Simulation summary

r2SCAN meta-GGA predicts that Pb8Zn(BO3)6 (R-3, no. 148) has a phonon contribution to the entropy (T = 50 K) of 135 J/(mol K), a phonon contribution to the entropy (T = 100 K) of 317 J/(mol K), a phonon contribution to the entropy (T = 200 K) of 607 J/(mol K), a phonon contribution to the entropy (T = 298 K) of 822 J/(mol K), a phonon contribution to the entropy (T = 600 K) of 1280 J/(mol K) and a phonon contribution to the entropy (T = 1000 K) of 1666 J/(mol K).
r2SCAN meta-GGA gives MgZn5 (P6/mmm, no. 191) an E above hull of 58 meV per atom, a cohesive energy of the solid of 1.54 eV per atom, a Fermi-level density of states of 0.30 per eV per atom, a γ_band of 4.26 mJ/(mol K²) and a theoretical density of 6.12 g/cm³.
PBEsol+DMFT predicts that Ti2Ag3 (C2/m, no. 12) has an electronic specific heat coefficient Cel/T of 33.050 mJ/(mol K²).
r2SCAN meta-GGA gives AgPd(SO4)2 (C2/m) a phonon contribution to the entropy (T = 50 K) of 30 J/(mol K), a phonon contribution to the entropy (T = 100 K) of 82 J/(mol K), a phonon contribution to the entropy (T = 200 K) of 172 J/(mol K), a phonon contribution to the entropy (T = 298 K) of 245 J/(mol K), a phonon contribution to the entropy (T = 600 K) of 408 J/(mol K) and a phonon contribution to the entropy (T = 1000 K) of 548 J/(mol K).